DFT-r2SCAN run on Cs3Au3P2 (R-3m), +2.25% uniaxial strain along [11-20], other dimensions held finished: lowest zone-center optical phonon frequency (negative if imaginary) = 30.01 cm^-1
DFT-r2SCAN run on Er₃Pt₂Ga₉ (Immm) finished: nearest-neighbour Ga–Ga distance = 2.47 Å, first-neighbor distance r(Pt–Ga) = 2.53 Å, first-neighbor distance r(Er–Ga) = 2.99 Å
DFT-r2SCAN run on V₂Pd₉In (P4/mmm) finished: magnetization M = 0.00 Bohr magnetons per atom
DFT-r2SCAN run on Ta2Rh3Pd3 (Pmmm) finished: optical absorption per unit volume of a small spherical particle in water between 400 and 700 nm = 6.7 μm²/μm³, optical absorption per unit volume of a small spherical particle in water between 700 and 1350 nm = 2.6 μm²/μm³
r²SCAN+rVV10 run on La₆Bi₂AsTe₃ (C2/m) finished: enthalpy of formation = -1.69 eV atom⁻¹
HSE06+SOC run on K₂PdP₂ (Cmcm) finished: σa/τ (undoped, 900 K) = 0.00059 ×10¹⁸ per Ω m s, b-axis electrical conductivity per relaxation time σ/τ of the undoped material at 900 K = 0.00012 ×10¹⁸ per Ω m s, intrinsic c-axis conductivity normalised by the relaxation time τ at 900 K = 0.00079 ×10¹⁸ per Ω m s
DFT-r2SCAN run on Cu₃SF₂ (Imm2) finished: ρλ along the worst axis = 228 ×10⁻¹⁶ Ω m²
DFT-r2SCAN run on CsKPaF6 (P-31c) finished: Pa magnetic moment = 0.79 Bohr magnetons
r²SCAN shifted to the HSE06 gap run on PrBiO₂Cl₂ (P4mm) (remark: 4f levels left out) finished: energy at which direct absorption first reaches 1 per micrometre = 3.95 eV, calculated offset of the absorption onset above the band gap = 0.36 eV, energy at which direct absorption first reaches 10 per micrometre = 5.08 eV, linear absorption coefficient (direct transitions, 589 nm) = 0.00 per μm, ideal solar cell efficiency for a 0.5 μm thick absorber with direct absorption only = 0.1 %
DFT-r2SCAN run on La₂RuIr₃Sb₄ (P4̄m2), 193Ir Mössbauer spectroscopy finished: mean isomer shift δ with respect to metallic iridium = -0.39 mm/s
r²SCAN+rVV10 run on PdIn₂GeTe₅ (P3m1) finished: enthalpy of formation = -0.26 eV atom⁻¹
DFT-r2SCAN run on NaAc₂OsO₆ (P2₁/c) finished: Curie-Weiss temperature θCW = -95 K
DFT-r2SCAN run on Sc₃Ir₂Cu (P4/mmm) finished: optical absorption per unit volume of a small spherical particle in water between 400 and 700 nm = 22 μm²/μm³, optical absorption per unit volume of a small spherical particle in water between 700 and 1350 nm = 4.7 μm²/μm³
r²SCAN+rVV10 run on amorphous Ta₁₃.₁Al₁₀.₂Hf₉.₅O₆₇.₂ (remark: a learned potential made the glass; this method failed its lab check; its conductivities tend to be low) finished: Allen-Feldman thermal conductivity at 100 K = 0.353 W/(m·K), Allen-Feldman thermal conductivity at 150 K = 0.494 W/(m·K), Allen-Feldman thermal conductivity at 200 K = 0.601 W/(m·K), Allen-Feldman thermal conductivity at 250 K = 0.683 W/(m·K), Allen-Feldman thermal conductivity at 400 K = 0.823 W/(m·K), Allen-Feldman thermal conductivity at 500 K = 0.870 W/(m·K)
HSE06+BSE run on Ba2CN2Cl2 (C2/m), on the lattice of Eu2CN2Cl2 finished: binding energy of the lowest Q = 0 exciton = 1.081 eV, n_BSE(589 nm) = 2.018
DFT-r2SCAN run on Na₆Ti₂O₇ (P2/c) finished: ρ = 2.73 g/cm³, energy above the convex hull of competing phases = 24 meV per atom, cohesive energy (E_coh) = 4.81 eV atom⁻¹
GAM run on Y₅Ir₄Ni (P4/mmm), (110) surface plane, 7.1 Å thin film (remark: doubtful: it includes the strain energy of another functional's geometry) finished: E_surf = 1.38 J m-2
DFT-r2SCAN run on Fe4Ru8GaSi3 (R-3m) finished: average Bader charge of Fe = 0.67 e, average Bader charge of Ru = -0.59 e, average Bader charge of Ga = 0.44 e, average Bader charge of Si = 0.53 e
r²SCAN+rVV10 run on film of Au(001) on Nb₂O₅(111) (remark: this method failed a lab check: a work of adhesion's change between two substrates) finished: ideal work of separation = 0.590 J m-2, Wad (capped at 2γ_metal) = 0.585 J m-2, Young contact angle θY = 125 deg
DFT-r2SCAN run on Mg4Ir7P6 (Im-3m) finished: enthalpy of formation = -0.71 eV atom⁻¹
BEEF-vdW run on pseudo-hollandite TlCr₅Se₈ finished: magnetization M = 1.07 Bohr magnetons per atom
MACE-MPA-0 (machine-learned potential) run on B1 PbS, +1% [110] uniaxial strain, lateral dimensions fixed finished: total energy per atom referenced to zero strain = 0.684 meV per atom, tension-positive uniaxial stress = 0.797 GPa
DFT-HSE06 run on cuprite (Cu₂O), complex of substitutional Mg on the Cu site and substitutional Na on the Cu site (remark: the host may rearrange around Mg_Cu–Na_Cu(0)) finished: Eb (neutral defects, energy cost of separating the pair) = 0.27 eV
r²SCAN+rVV10 run on RbPaI₂Br₈ (P1̄) finished: calculated direct band gap = 1.63 eV, calculated energy gap including spin-orbit interaction = 1.35 eV
DFT-r2SCAN run on Rh2Zn2B (P4/mbm) finished: cell volume per atom = 13.0 Å3/atom
r²SCAN with HSE06 band edges run on antifluorite Be₂C, substitutional P on the C site finished: (+1/0) donor level above the valence band = 1.89 eV, (+1/0) donor level below the conduction band = 0.02 eV
DFT-r2SCAN run on LaCo₂GeP (I4mm) finished: d ln M/d ln V = 0.97, hydrostatic bulk modulus = 106 GPa
DFT-r2SCAN run on TbPtIn (P6̄2m), (101̄0) surface plane, Tb-terminated, with Pt beneath finished: outward shift δz of outer Tb atoms with respect to mid-slab = -0.26 Å
DFT-r2SCAN run on Sr₂AuSn (P2₁/m) finished: optical absorption per unit volume of a small spherical particle in water between 400 and 700 nm = 27 μm²/μm³, optical absorption per unit volume of a small spherical particle in water between 700 and 1350 nm = 5.2 μm²/μm³
r²SCAN+U run on Li₂CrO₂F (P3̄m1) finished: cell volume per atom = 8.5 Å3/atom
PET-OMat-S (machine-learned potential) run on NiFe₈Pt₃ (P2/m) finished: cell volume per atom = 12.9 Å3/atom
r²SCAN+rVV10 run on RbAgHfTeSe2 (P21/m) finished: normalized first moment of the occupied Te 5s projected density of states about the VBM = -11.55 eV, 5p-projected electron count per Te site in the occupied bands = 4.7, normalized first moment of the occupied Te 5p projected density of states about the VBM = -2.87 eV, 4p-projected electron count per Se site in the occupied bands = 4.7, normalized first moment of the occupied Se 4p projected density of states about the VBM = -3.60 eV